{"compound": "BaEuZnS₃", "space_group": "No. 63", "method": "r2SCAN+rVV10", "total magnetic moment [μB per formula unit]": 0.00}
{"compound": "AgMn₂FeSe₄", "space_group": "No. 82", "method": "r²SCAN", "total magnetic moment [μB per formula unit]": 5.00}
{"compound": "CuP2O6", "space_group": "I-42d", "method": "r²SCAN", "remark": "the magnetic order is undecided", "total magnetic moment [μB per formula unit]": 1.00}
{"compound": "HfFe₅Sn₂Ge₂", "space_group": "No. 8", "method": "GGA-PBE", "remark": "another spin order may be lower", "total magnetic moment [μB per formula unit]": 8.37}